Simulation summary

Tl₂Hg₃Se₃S [C2, #5] by r2SCAN+rVV10 -> cell volume (Z = 4) 978.8 Å³, volume per atom 27.19 Å³
natisite-type Li₂TiGeO₅ by GGA-PBEsol -> conventional cell volume (18 atoms) 193.0 Å³
IrSb₂ [P2₁/c, #14] by r²SCAN -> cell volume V 268.4 Å³, number of formula units Z 4, volume per atom 22.37 Å³
CoRhGa6 [Cmmm] by r²SCAN -> cell volume V (32 atoms) 521.9 Å³